Computed values

| Formula | Symmetry | System | Theory | Remark | Result |
|---|---|---|---|---|---|
| Na2SnTeO6 | R-3 | - | GGA-PBEsol | - | static dielectric constant 26 |
| NbTe4Zr | No. 10 | - | r²SCAN+D4 | the magnetic order is undecided | magnetic moment 0.0 μB/atom |
| rhombohedral PdCoO2(01-12) deposited on hexagonal NiAs(10-11), lattice match 2 | - | - | r²SCAN+rVV10 | - | shortest distance across 1.88 Å; contact potential 0.533 eV |
| KO12P4Tb | No. 4 | - | r2SCAN meta-GGA | signs depend on the cell's orientation | piezoelectric strain coefficient (d14) -3.5 pC/N; piezoelectric strain coefficient (d16) 0.9 pC/N; piezoelectric strain coefficient (d21) -1.6 pC/N; piezoelectric strain coefficient (d22) -4.7 pC/N; piezoelectric strain coefficient (d23) 2.9 pC/N; piezoelectric strain coefficient (d25) -5.2 pC/N |
| PdTiV2 | No. 131 | - | r2SCAN meta-GGA | - | theoretical band gap 0.0 eV |
| rock-salt ThP(100) deposited on orthorhombic PbCl2(100) | - | - | r²SCAN+rVV10 | - | shortest distance across 2.77 Å; interface dipole -1.82 eV |
| Cu2HgSiTe3Se | Cm | Te on Se's site, in the growth that favours it most | r²SCAN+rVV10 with HSE06 band edges | - | formation energy with Fermi level at valence band top (charge 0) -0.03 eV |
| AlBa2LiS4 | No. 11 | - | r2SCAN meta-GGA | - | reflectance at 58.4 nm by TDDFT 9.6 %; reflectance at 30.4 nm by TDDFT 0.38 %; depth of absorption at 58.4 nm by TDDFT 10.3 nm; depth of absorption at 30.4 nm by TDDFT 119.1 nm |
| Ta3V(PO4)6 | P1 | - | r²SCAN+U | - | mean Bader charge (Ta) 3.18 e; mean Bader charge (V) 2.13 e; mean Bader charge (P) 3.92 e; mean Bader charge (O) -1.47 e |
| Mg6RhCu2 | P-3m1 | - | r2SCAN meta-GGA | - | volume 17 Å³/atom |
| Au5La6Pt | No. 71 | - | r2SCAN meta-GGA | - | interband ε2 (0.5 eV) 47; interband ε2 (0.75 eV) 27; interband ε2 (1 eV) 21; interband ε2 (1.25 eV) 17; interband ε2 (1.5 eV) 14; interband ε2 (2 eV) 18 |
| C2H2CdClN3 | No. 15 | - | r²SCAN+rVV10 | - | electron mass (at 4° from the normal to the bc plane) 0.52 m_e; electron mass (at 4° from c) 0.68 m_e; electron mass (along b) 0.72 m_e |
| CuF2Li3O2 | No. 12 | - | r²SCAN+rVV10 | - | magnetic moment 0.0 μB/atom |
| BaNbO3 | No. 194 | - | PBEsol+DMFT | - | largest lasting moment of a d shell in the paramagnet 0.219 μB; largest instantaneous moment of a d shell 1.458 μB; mass enhancement of the quasiparticles 1.194 |
| BaSrScTiO6 | F-43m | - | r2SCAN meta-GGA | - | elastic Debye temperature 576.8 K |
| C14H18O12S2Zn | No. 2 | (010) slab, top layer H (out of H3O), then O, H, H2O (out of H3O) and H, from the bulk band edges | r²SCAN+rVV10 | - | surface electron affinity 2.5 eV |